First-principles data

| Formula | Space group | Theory | Remark | Result |
|---|---|---|---|---|
| orthorhombic Pb₃BrF₅ | No. 31 | GGA-PBE | - | total spin moment 0.00 μB per formula unit |
| MoCuO₄-III | - | r²SCAN | - | total magnetic moment per formula unit 0.00 μB |
| cubic Bi₂Ba | No. 227 | r²SCAN | - | magnetic moment 0.00 μB/formula unit |
| trigonal NiGe₄ | No. 152 | r²SCAN | - | net moment m per formula unit 0.00 Bohr magnetons |
| cubic TiZr₂N₄ | No. 227 | r²SCAN | - | net magnetic moment 0.00 μB/formula unit |
| hexagonal AgCo | No. 187 | SCAN | another spin order may be lower | magnetic moment per formula unit 1.84 μB |
| orthorhombic TiHgAg₂S₄ | No. 31 | r2SCAN+rVV10 | - | magnetic moment 0.00 μB/formula unit |
| cubic RhFe₃N | No. 221 | DFT-LDA | doubtful | total magnetic moment per formula unit 5.36 μB |
| B2 FeRh | Pm-3m | r²SCAN | - | net magnetic moment 4.39 μB per formula unit |
| trigonal Mn₂EuSb₂ | No. 164 | GGA-PBEsol | not the ground state | total spin moment per formula unit 12.78 μB |
| tetragonal Ti₃Mg₂ | No. 139 | r²SCAN | the magnetic order is undecided | magnetic moment per formula unit 0.00 μB |
| B2 AuYb | - | r²SCAN | - | net moment per formula unit 0.00 μB |
| cubic PtScAs | No. 216 | r²SCAN | - | magnetic moment 0.00 μB/formula unit |
| orthorhombic VHfB₄ | No. 71 | r²SCAN | - | magnetic moment per formula unit 0.70 μB |
| monoclinic K₂Ni₂C₁₂O₁₂·2H₂O | No. 14 | r²SCAN | the magnetic order is undecided | magnetic moment 2.00 μB per formula unit |
| tetragonal Pd₂YP₂ | No. 139 | GGA-PBE | - | magnetic moment 0.00 μB per formula unit |